Calculated properties

We ran MACE-MPA-0 (machine-learned potential) on tetragonal BaCaO6Sn2 [P4/mmm, No. 123] and found that its unit-cell volume is 140.4 Å³ and its number of formula units Z is 1. When Zr2TiC3 [P-3m1] is calculated with vdW-DF2, the unit cell volume is 77.20 Å³, the number of atoms in the cell is 6 and the volume per atom is 12.87 Å³. When La6IrSe5 [C2/m] is calculated with r2SCAN+rVV10, the volume of the unit cell (24 atoms) is 678.7 Å³ and the volume per atom is 28.28 Å³. When hexagonal MoN6Nb5 [P-6m2, No. 187] is calculated with MACE-MPA-0 (machine-learned potential), the cell volume V (12 atoms) is 129.1 Å³.